First-principles data

gallium(III) antimonide, S_i diffusion, charge state 0
functional: r²SCAN
remark: The final single points moved r2SCAN's barrier by -0.23 eV, so it depends on the k-points, or on which electronic state a run finds
migration energy for three-dimensional diffusion: 0.81 eV

bixbyite yttrium(III) oxide (space group Ia-3), Ar_i diffusion, charge state 0
functional: HSE
migration barrier in all three dimensions: 1.80 eV

C54 titanium disilicide (space group Fddd), V_Ti-mediated W_Ti diffusion
functional: r²SCAN
remark: In r2SCAN the search met a form with two or more host atoms on other elements' sites, 1.3 eV under the path's top
migration barrier in all three dimensions: 5.17 eV
maximum E_saddle among steps that move the dopant: 5.08 eV

rhombohedral indium sulphide (space group R-3c), S vacancy (V_S) diffusion, ion charge: -2, path: the easiest
functional: HSE06 on a learned potential's paths
migration energy ΔE_m: 1.03 eV

monoclinic Zn2MnTa2O8 (space group C2/c), Zn vacancy (V_Zn) diffusion, ion charge: 2, path: the easiest
functional: HSE06 on a learned potential's paths
migration energy ΔE_m: 0.69 eV

elemental silicon, Ca_i diffusion, charge state +2
functional: RPA+ on r2SCAN's orbitals
migration energy for three-dimensional diffusion: 1.67 eV

germanium, N_i diffusion, charge state -1
functional: r²SCAN
remark: At the lowest form or the saddle a carrier is only weakly bound, and spreads over much of the supercell
migration energy for three-dimensional diffusion: 0.64 eV

monoclinic zirconium oxide (space group P2_1/c), Pd_i diffusion, charge state 0
functional: HSE
E_mig within the (1 0 0) plane: 2.23 eV

Ga2O3, Mo migration by the interstitial mechanism, β-phase, charge +4, unpaired electrons: 2
functional: r²SCAN
remark: r2SCAN's barrier changed by +0.31 eV from the smaller supercell to the larger, so it may not be converged in the cell's size; In r2SCAN a form with the displaced host atom further from the guest, or the host further rearranged, lies up to 0.3 eV below the lowest compact form; this method missed its lab check
[0 0 1] migration barrier: 1.30 eV

corundum aluminium oxide, Ag_i diffusion, charge state +1
functional: RPA+ on HSE06's orbitals
remark: this method missed its lab check
E_mig (within the (0 0 1) plane): 1.51 eV

4H-carborundum (space group P6_3mc), V_Si-mediated Sb_Si diffusion, charge state +1, unpaired electrons: 2
functional: r²SCAN
E_mig within the (0 0 1) plane: 5.91 eV
maximum E_saddle among steps that move the dopant: 5.09 eV
upper bound to the energy barrier for migration in three dimensions: 6.49 eV

rutile germanium oxide, Ge vacancy (V_Ge) diffusion, charge state -4
functional: CCSD(T) embedded in RPA+
remark: not checked against measurements
energy barrier of the second-shortest elementary jump (3.43 Å): 3.06 eV